Simulation summary

r2SCAN+rVV10 gives SnF3 (P4_2/mcm) a conventional cell volume of 232.2 Å³, a number of atoms in the cell of 16 and a volume per atom of 14.51 Å³. DFT-r2SCAN predicts that CuV4O11 (Cm) has a unit-cell volume of 367.4 Å³ and a number of formula units Z of 2. r2SCAN+rVV10 predicts that Y3Te2S2 (C2/m) has a unit cell volume (14 atoms) of 386.5 Å³ and a volume per atom of 27.61 Å³. PET-MAD-S 1.6 (machine-learned potential) predicts that HfPd2 (Fmmm) has a unit-cell volume (Z = 4) of 201.1 Å³ and a volume per atom of 16.76 Å³. DFT-r2SCAN predicts that HfPtSe2Te2 (P2/m) has a unit cell volume of 161.9 Å³, a number of formula units Z of 1 and a volume per atom of 26.99 Å³. DFT-PBE predicts that CrFeO3 (R32) has a volume of the unit cell (hexagonal axes) of 299.3 Å³, a number of formula units Z of 6 and a volume per atom of 9.978 Å³. r2SCAN+rVV10 predicts that GaSBr (Pnma) has a volume of the conventional unit cell (Z = 4) of 315.2 Å³. DFT-PBEsol gives Mg3Ge2CN6 (C2/m) a unit cell volume of 289.2 Å³, a number of atoms in the cell of 24 and a volume per atom of 12.05 Å³. DFT-r2SCAN gives Tl2UTe2O8 (P-1) a conventional cell volume of 487.5 Å³ and a number of formula units Z of 2. DFT-PBEsol gives HfNb2Sb (Cmcm) a cell volume V (16 atoms) of 312.6 Å³ and a volume per atom of 19.54 Å³. DFT-PBEsol predicts that Mg2La3YO8 (Amm2) has a unit cell volume (Z = 2) of 362.6 Å³ and a volume per atom of 12.95 Å³. r2SCAN+rVV10 predicts that GeSe2 (Pa-3) has a volume of the conventional unit cell of 297.6 Å³, a number of formula units Z of 4 and a volume per atom of 24.80 Å³. DFT-HSE06 predicts that ZnGaAsS (R3m) has a volume of the conventional unit cell (hexagonal axes, 12 atoms) of 258.9 Å³. r2SCAN0+SOC gives Ag2CdSiSeTe3 (Cm) a volume of the conventional unit cell of 476.5 Å³ and a number of atoms in the cell of 16. MEAM (force field) gives Mn2Fe2Co (Cm) a unit cell volume of 118.1 Å³, a number of formula units Z of 2 and a volume per atom of 11.81 Å³. MEAM (force field) gives VNi3 (P6_3/mmc) a cell volume V (Z = 2) of 95.35 Å³.